| formula | space group | method | Cv(50 K) [J/(mol K)] | Cv(100 K) [J/(mol K)] | Cv(200 K) [J/(mol K)] | Cv(298 K) [J/(mol K)] | Cv(600 K) [J/(mol K)] | Cv(1000 K) [J/(mol K)] | experiment |
|---|---|---|---|---|---|---|---|---|---|
| RuAsP | Pmn2_1, no. 31 | r²SCAN | 7.8 | 30.0 | 55.8 | 65.1 | 72.3 | 73.8 | - |
| RbNbOBr4 | C2, no. 5 | r2SCAN+rVV10 | 77.7 | 122.5 | 151.9 | 161.7 | 170.1 | 172.9 | - |
| TaPtGa | F-43m | r²SCAN | 20.1 | 48.9 | 66.6 | 71.1 | 73.8 | 74.4 | - |
| ThO2 | Fm-3m | r²SCAN | 10.8 | 27.3 | 50.7 | 61.5 | 71.1 | 73.5 | heat capacity = 59.7 J/(mol K) (293 K) |
| KMnPO3F3 | P2_1/c, no. 14 | r2SCAN+U | 35.1 | 82.8 | 136.8 | 165.6 | 202.5 | 215.1 | - |
| Ca3PCl3 | Pm-3m, no. 221 | r2SCAN+rVV10 | 46.9 | 107.1 | 151.2 | 163.1 | 171.5 | 173.6 | - |
| CuAlTe2 | Pm, no. 6 | r2SCAN+rVV10 | 44.4 | 70.0 | 88.8 | 94.4 | 98.4 | 99.2 | - |
| Tb7CoI12 | R-3, no. 148 | r2SCAN+rVV10 | 292 | 420 | 476 | 488 | 496 | 498 | - |
| SrB2C2 | I4/mcm | r²SCAN | 9.0 | 26.0 | 50.0 | 69.5 | 102.0 | 115.5 | - |
| BaRh2O6 | P-31m, no. 162 | r²SCAN | 36.9 | 75.6 | 137.7 | 172.8 | 208.8 | 218.7 | - |
| PdGe2 | Fm-3m, no. 225 | r²SCAN | 29.7 | 55.5 | 69.0 | 72.0 | 74.1 | 74.7 | - |
| Hf3Si2 | P4/mbm, no. 127 | r²SCAN | 31.0 | 68.0 | 101.5 | 113.0 | 121.5 | 123.5 | - |
| MgZn7O8 | P3m1, no. 156 | r²SCAN | 58 | 138 | 253 | 315 | 374 | 390 | - |
| Sr2CaP4 | Fdd2, no. 43 | r2SCAN+rVV10 | 42.0 | 99.4 | 145.6 | 160.3 | 170.8 | 172.9 | - |
| Bi2MgTiO6 | R3, no. 146 | r²SCAN | 40 | 87 | 163 | 200 | 235 | 244 | - |
| double perovskite Sr2LaBiO6 | - | r²SCAN | 51 | 113 | 182 | 212 | 239 | 245 | - |
| Mg6TiO8 | Fm-3m | r²SCAN | 10 | 68 | 202 | 274 | 345 | 363 | - |
| BP | R-3m, no. 166 | r²SCAN | 0.8 | 5.8 | 19.0 | 29.4 | 42.8 | 47.2 | BP (cubic, F-43m): heat capacity = 29.6 J/(mol K) |
| Ag2NiO2 | R-3m, no. 166 | r2SCAN+U | 31.5 | 66.0 | 99.0 | 111.5 | 121.0 | 123.5 | - |
| K3Tl5Br8 | R-3m, no. 166 | r2SCAN+rVV10 | 282 | 362 | 389 | 394 | 398 | 398 | - |
| GeSi2O6 | C2/c | r²SCAN | 22.5 | 54.9 | 106.2 | 140.4 | 190.8 | 210.6 | - |
| Ba3In2O6 | I4/mmm, no. 139 | r²SCAN | 72 | 144 | 212 | 240 | 264 | 271 | - |
| Li2(BH4)(NH2) | R-3, no. 148 | r²SCAN | 13 | 43 | 92 | 121 | 168 | 200 | - |
| LaBN2 | P-1 | r²SCAN | 11.6 | 28.0 | 49.2 | 62.8 | 84.8 | 93.6 | - |